Simulation summary

compound & space group & theory & result \\
\hline
Cu2Si & Cmmm & r²SCAN & interband ε2 (3 eV) 14; interband ε2 (5 eV) 7.1 \\
La2PtAu3Sn4 & P-4m2 & r²SCAN & interband ε2 (0.5 eV) 56; interband ε2 (0.75 eV) 31; interband ε2 (1 eV) 23; interband ε2 (1.25 eV) 20; interband ε2 (1.5 eV) 26; interband ε2 (2 eV) 18 \\
CaIr₂Zn₃ & P6/mmm & r²SCAN & interband ε2 (3 eV) 9.2; interband ε2 (5 eV) 6.8 \\
RuScSi₂ & Pnma & r²SCAN & interband ε2 (3 eV) 16; interband ε2 (5 eV) 12 \\